Calculated properties

r²SCAN+SOC run on NaLiCeF6 (sodium lithium cerium fluoride) (space group P-31c, no. 163) finished: r2SCAN+SOC band gap = 3.26 eV